DFT results

Crystal & Space group & System & Theory & Remark & Result & expt. \\
\hline
GaIn3P2Sb2 & Pm & Al substitutional on In (AlIn) (site 1 of 3), 1/12 substitution & TM & - & N(E) within ~0.4 eV of EF 0.102 states/eV per atom & - \\
InIr4Sn6 & I-42m & - & r2SCAN & - & density of states at the Fermi level 0.28 per eV per atom & - \\
inverse spinel CuGa2O4 & Imma & - & r2SCAN & - & modulus of rigidity (G) 80.9 GPa; Young's modulus of elasticity 214 GPa; Poisson's coefficient ν 0.32; crystal density 6.20 g/cc; modulus of hydrostatic compression 197 GPa; Ranganathan–Ostoja-Starzewski anisotropy index 0.58 & CuGa2O4 (spinel, Fd-3m): density = 6.17 g/cm³ (X-ray density) \\
rhombohedral Ca3O5Si & R3m & - & HSE06 & - & largest eigenvalue of the κl tensor at room temperature (HSE06 + BTE) 2.77 W/(m·K) & - \\
InNa3Pu3Se8 & R-3m & - & r2SCAN+rVV10 & - & per-atom electron population of the occupied Se(4p) states 4.6; EF-referenced center of mass of the occupied Se 4p partial DOS -2.44 eV & - \\
rutile O2Sn & P42/mnm & C substitutional on Sn (CSn) & r2SCAN with HSE06 band edges & further charges may be stable & number of unpaired electrons in the +1 charge state 1; number of unpaired electrons in the 0 charge state 0.00 & - \\
LuS3Y & Pnma & - & r2SCAN+rVV10 & - & magnetic moment 0.0 Bohr magnetons per atom & - \\
Ca4LaB3O10 & Cm & at 2.5 GPa & r2SCAN & - & lowest q = 0 optical phonon frequency ν_opt (minus sign if imaginary) 24.53 cm-1; average high-frequency dielectric constant 3.073; polarization-averaged long-wavelength refractive index 1.753 & - \\
Fm-3m TbAs(100) on R-3m KHoS2(10-14) & - & - & r2SCAN+rVV10 & this method failed a lab check: work of separation & ideal work of separation 1.32 J m⁻² & - \\
A15 Mo3Pt & - & - & r2SCAN+rVV10 & - & formation enthalpy -0.1 eV atom⁻¹ & - \\
Au2CuSnTe4 & I-42m & - & r2SCAN+rVV10 & - & N(EF) with SOC 0.44 per eV per atom & - \\
AlCuZr4 & I422 & - & r2SCAN & - & mean Zr Bader volume 19.6 Å³; mean Cu Bader volume 21.5 Å³; mean Al Bader volume 18.7 Å³ & - \\
Ca3O12PuTi4 & Pm & - & HSE06 & - & calculated bandgap Eg for a single spin orientation 4.47 eV & - \\
Y/amorphous Al2O3 & - & - & r2SCAN & a learned potential made the glass; this method failed a lab check: effective work function on HfO₂ & eWF 3.47 eV & - \\
Al2BaCa2Cu2 & R-3m & - & MACE-MPA-0 (machine-learned potential) & doubtful: it relaxed to a cell whose proportions differ from the given one's by over 8% & average volume per atom 27 A^3/atom & - \\
O4TiZr & P-421m & (100) surface plane, 7.1 Å thick film & HSE12 & - & E_vac − E_VBM 8.9 eV & - \\